## V₂C (R3̄m)
DFT (PBEsol) results
ΔHf: -0.46 eV atom⁻¹
experiment: V2C (phase not stated): formation enthalpy -35.4 kcal/mol (298 K)

## HfV₂Rh₉ (P3̄m1)
DFT-LDA results
DOS within ~0.4 eV of EF: 0.756 states/eV per atom

## Ti₂GaSi₃ (Amm2)
r2SCAN meta-GGA results
Im ε_inter at ħω = 0.5 eV: 46
Im ε_inter at ħω = 0.75 eV: 30
Im ε_inter at ħω = 1 eV: 22
Im ε_inter at ħω = 1.25 eV: 24
Im ε_inter at ħω = 1.5 eV: 23
Im ε_inter at ħω = 2 eV: 21

## LaMo2Ge2C (P4/mmm)
r2SCAN meta-GGA results
single-crystal elastic constant C11: 364 GPa
single-crystal elastic constant C12: 85.9 GPa
single-crystal elastic constant C13: 82.4 GPa
single-crystal elastic constant C33: 263 GPa
single-crystal elastic constant C44: 85.7 GPa
single-crystal elastic constant C66: 85.7 GPa